Calculated properties

LaPtIn2 [Cmcm] by DFT-PBE => shear modulus 26.8 GPa, Young's modulus 72 GPa
HoOBr [P4/nmm] by r2SCAN+rVV10 => shear modulus 31 GPa, Young's modulus 75 GPa
Mn2Co2C [P4/mmm, #123] by DFT-r2SCAN => shear modulus 99 GPa, Young's modulus 243 GPa
CaEr2O4 [Fd-3m] by DFT-r2SCAN => shear modulus 51 GPa, Young's modulus 136 GPa
NaScSn [Pnma, #62] by DFT-r2SCAN => shear modulus 16 GPa, Young's modulus 42 GPa
ruthenium monophosphide [Pnma, #62] by DFT-r2SCAN => shear modulus 101 GPa, Young's modulus 260 GPa
barium diuranate [I4/mmm, #139] by r2SCAN+rVV10 => shear modulus 39 GPa, Young's modulus 100 GPa
stibiocolumbite (NbSbO4) by DFT-r2SCAN => shear modulus 43 GPa, Young's modulus 107 GPa
YRh3B2 [P6/mmm] by DFT-r2SCAN => shear modulus 113 GPa, Young's modulus 291 GPa
TlNbO4 [C2/c, #15] by r2SCAN+rVV10 => shear modulus 42 GPa, Young's modulus 114 GPa
monoclinic argentic oxide by DFT-PBE => shear modulus 15 GPa, Young's modulus 42 GPa
La6Mg7Ag5 [P-62m] by DFT-PBE => shear modulus 12 GPa, Young's modulus 34 GPa
Pd6BeZn2Tl [P4/nmm, #129] by DFT-r2SCAN => shear modulus 50 GPa, Young's modulus 135 GPa
Na2Sb2(C2O4)F6 [C2/c, #15] by r2SCAN+rVV10 => shear modulus 17 GPa, Young's modulus 44 GPa
Pt2HfSi [P63/mmc, #194] by DFT-r2SCAN => shear modulus 72.7 GPa, Young's modulus 196 GPa
LaCuZnAs2 [Cm, #8] by r2SCAN+rVV10 => shear modulus 21 GPa, Young's modulus 57 GPa
Eu3AsN [Pm-3m, #221] by DFT-r2SCAN => shear modulus 38 GPa, Young's modulus 94 GPa
TmIrPt [Imma, #74] by DFT-PBE => shear modulus 84 GPa, Young's modulus 219 GPa
NaZr3N4 [Pm-3m, #221] by DFT-r2SCAN => shear modulus 170.7 GPa, Young's modulus 411 GPa
NaTlZn2F6 [P4/mmm, #123] by r2SCAN+rVV10 => shear modulus 33 GPa, Young's modulus 88 GPa
CaRuP [P4/nmm, #129] by DFT-r2SCAN => shear modulus 47 GPa, Young's modulus 114 GPa
RbRhOF4 [C2/m, #12] by r2SCAN+rVV10 => shear modulus 30.5 GPa, Young's modulus 75.2 GPa
LuIrIn5 [I4mm, #107], ISPIN = 1 by DFT-r2SCAN => shear modulus 31.4 GPa, Young's modulus 82.8 GPa
NiPtRh2O6 [R3] by r2SCAN+U => shear modulus 98.7 GPa, Young's modulus 259 GPa
Yb3Si5 [P-62m, #189] by DFT-r2SCAN => shear modulus 51 GPa, Young's modulus 114 GPa
GdMg3 [Pm-3m, #221] by DFT-r2SCAN => shear modulus 25 GPa, Young's modulus 62 GPa
CoBe3 [Pm-3m, #221] by DFT-r2SCAN => shear modulus 73 GPa, Young's modulus 190 GPa
potassium diiodoaurate(I) [I4/mcm, #140] by r2SCAN+rVV10 => shear modulus 6 GPa, Young's modulus 15 GPa
PrSiB3 [Cmmm] by DFT-PBE => shear modulus 95 GPa, Young's modulus 232 GPa
potassium hexachloromanganate(IV) [Fm-3m, #225] by r2SCAN+U+rVV10 => shear modulus 12 GPa, Young's modulus 30 GPa
L10 VIr [P4/mmm] by DFT-PBE => shear modulus 120.3 GPa, Young's modulus 315 GPa
Ti2PbCBi2 [P63/mmc, #194] by DFT-r2SCAN => shear modulus 20 GPa, Young's modulus 55 GPa